First-principles data

Calculations on nickeline (NiAs) (space group P6_3/mmc) (external pressure of 5 GPa) with DFT-PBEsol yield an average DOS within approximately ±0.2 eV of the Fermi level of 0.532 states/eV per atom, a Drude plasma energy ħω_p averaged over directions of 6.614 eV, a ħω_p,ab of 6.559 eV, a Drude plasma frequency for light polarized along c of 6.723 eV, a product of resistivity and electron mean free path, averaged over directions of 8.177 10⁻¹⁶ Ω m² and a resistivity–mean free path product in the basal plane of 8.452 10⁻¹⁶ Ω m². With DFT-r2SCAN, we obtain for MgAl2Se4 (space group R-3m) a V/N of 24.7 Å³ per atom. Calculations on BaTcP (space group P4/nmm) with DFT-PBEsol yield a magnetization M of 0.00 μ_B/atom. With r2SCAN+rVV10, we obtain for AcTe2 (space group P4/nmm) a width of the transparency window above the lowest plasmon of 0.00 eV, a width of the energy window where the principal components of Re ε differ in sign of 1.49 eV, a chroma C* of 15, a lightness L* of 49, an a* (redness/greenness) of 11 and a b* (yellowness/blueness) of -10.